r²SCAN predicts that BaAgIn2 [Cmcm] has an elastic modulus c11 of 69.5 GPa, an elastic modulus c12 of 29.4 GPa, an elastic modulus c13 of 37.3 GPa, an elastic modulus c22 of 53.9 GPa, an elastic modulus c23 of 19.9 GPa and an elastic modulus c33 of 63.6 GPa.
r²SCAN gives a random solid solution of V2.25Mo0.75Si [Pm-3n] a ΔEf of -0.5 eV atom⁻¹.
PBEsol predicts that SrLaGa2 [P21/m] has a bulk elastic modulus of 39 GPa.
N12 predicts that MnFeGe2 [P4/mmm] (ε_biax = -1.5% in the (100) plane) has a mean density of states in a window of roughly ±0.2 eV centred on EF of 0.751 states/eV per atom, an average electron speed at the Fermi level of 2.977 10⁵ m/s, a degree of spin polarisation around EF of -35.54 %, a maximum site-projected spin moment of 0.606 μB, a strain energy per atom of 6.754 meV atom⁻¹ and a mean in-plane stress (negative in compression) of -5.834 GPa.